First-principles data

[Stillinger-Weber (force field)] Cd₄SSeTe₂ (space group P-42m, #111): cell volume V = 239.5 Å³, number of formula units Z = 1
[EAM (force field)] Ni₂Pt₃Fe₂ (space group Cm, #8): cell volume V (14 atoms) = 172.6 Å³
[PET-MAD-S 1.6 (machine-learned potential)] Ga₂PAs (space group F-43m, #216): cell volume V = 1376 Å³, number of atoms in the cell = 64
[GGA-PBE] hcp Re (space group P63/mmc): cell volume V = 29.86 Å³, number of atoms in the cell = 2, volume per atom = 14.93 Å³
[GGA-PBEsol] InTi₃ (space group P4/mmm, #123): cell volume V (4 atoms) = 70.41 Å³, volume per atom = 17.60 Å³
[r²SCAN] HgAg₂GeSOTe₂ (space group P1, #1) (remark: doubtful: it relaxed to a cell whose proportions differ from the given one's by over 8%): cell volume V (Z = 1) = 194.9 Å³
[MACE-MPA-0 (machine-learned potential)] CuAgHf₂ (space group P4mm, #99): cell volume V = 72.54 Å³, number of atoms in the cell = 4
[vdW-DF] ZrTiNi6 (space group Cmmm): cell volume V = 207.1 Å³, number of formula units Z = 2
[GGA-PBE] GaSb (space group I-4m2, #119): cell volume V = 96.56 Å³, number of formula units Z = 2
[r²SCAN-L] In3SbTe2 (space group I4/mmm): cell volume V (12 atoms) = 357.3 Å³
[AM05] NbTiN₂ (space group C2/m, #12): cell volume V = 159.1 Å³, number of formula units Z = 4
[GGA-PBEsol] Co₂TaTiSi₂ (space group Amm2, #38): cell volume V = 153.8 Å³, number of formula units Z = 2
[r²SCAN] GeO2 (space group I4/m): cell volume V (24 atoms) = 272.4 Å³
[PBE0] SrCl₂F₄ (space group Fddd, #70): cell volume V (Z = 8) = 997.4 Å³
[r²SCAN] Al₃Zn₈Sr₃ (space group Immm, #71): cell volume V (28 atoms) = 565.9 Å³, volume per atom = 20.21 Å³
[GGA-PBEsol] IrTiSi₂ (space group P2₁/m, #11): cell volume V = 111.6 Å³, number of formula units Z = 2
[GGA-PBEsol] Nb₂TiHfN₄ (space group P2/m, #10): cell volume V = 83.44 Å³, number of formula units Z = 1, volume per atom = 10.43 Å³
[vdW-DF3-opt2] Zr2B (space group R3m): cell volume V (hexagonal axes, Z = 6) = 300.2 Å³, volume per atom = 16.68 Å³
[LDA] SnHgTl₂Te₄ (space group I-42m, #121): cell volume V (16 atoms) = 474.2 Å³, volume per atom = 29.64 Å³
[r²SCAN] Zn₂GeSiSb₂As₂ (space group C2, #5): cell volume V = 398.6 Å³, number of formula units Z = 2
[HSEsol] MgCu2SnTe3Se (space group Cm): cell volume V (Z = 2) = 442.9 Å³
[r²SCAN] KScP2O7 (space group R3m): cell volume V (hexagonal axes) = 492.0 Å³, number of formula units Z = 3
[PET-MAD-S 1.6 (machine-learned potential)] Al₄NP₂As (space group P-4m2, #115): cell volume V (8 atoms) = 143.5 Å³, volume per atom = 17.94 Å³
[r²SCAN+U] RbFeSe₂O₈ (space group P321, #150): cell volume V (12 atoms) = 192.6 Å³